DFT results

With r2SCAN+rVV10, we obtain for a neutral missing cadmium atom in tetragonal ordered Mg$_{0.2}$Hg$_{0.4}$Cd$_{0.4}$Se [#119] (Cd-rich growth conditions) a ΔM$_{tot}$ of 0.0 μ_B.
Calculations on a neutral missing germanium atom in orthorhombic GeAs$_{2}$ [#55] (4g (0.08, 0.14, 0), germanium-rich growth) with r2SCAN+rVV10 (remark: ends as As on Ge's site beside a vacancy of As) yield a ΔM$_{tot}$ of 0.0 μ_B.
With DFT-r2SCAN, we obtain for a neutral W vacancy in In6WO12 [R-3] (W-rich) a ΔM$_{tot}$ of 0.0 μ_B.
Calculations on a neutral missing barium atom in tetragonal BaHI [#129] (Ba-rich growth conditions) with r2SCAN+rVV10 yield a ΔM$_{tot}$ of 0.0 μ_B.
Calculations on a neutral missing tin atom in tetragonal ordered CdSn$_{0.5}$Ge$_{0.5}$P$_{2}$ [#82] (Sn-rich growth conditions) with DFT-r2SCAN (remark: ends as P on Sn's site beside a vacancy of P) yield a ΔM$_{tot}$ of 0.0 μ_B.